Computed values

- B3NiW3 (Cmcm), (001) facet, Ni-terminated, with WB beneath: DFT (r2SCAN) work function 4.75 eV
- UCoGa (P-62m), (10-10) surface, ending in UCoGa over Ga: DFT (r2SCAN) work function 3.24 eV
- C3Ta5Ti (C2/m), (001) facet, C-terminated, with Ti beneath: DFT (r2SCAN) work function 4.66 eV
- Y4PdZn2Al, (10-10) film, about 7 Å thick ({211} on the underlying cubic axes): vdW-DF2 work function 2.80 eV
- CrMo4Si3 (I4/mcm), (100) facet, Mo-terminated, with Si beneath: DFT (r2SCAN) work function 4.06 eV
- GaIn3N4 (R-3m), (11-20) facet, 4.8 Å film: DFT (PBEsol) (remark: doubtful) work function 4.63 eV
- Ca3NTl (Pm-3m), (211) facet: DFT (r2SCAN) work function 2.35 eV
- Ba2Bi2OSr2 (I4/mmm), (210) facet, Ba2Bi2OSr2-terminated, with Ba2Bi2OSr2 beneath: r²SCAN+rVV10 work function 2.89 eV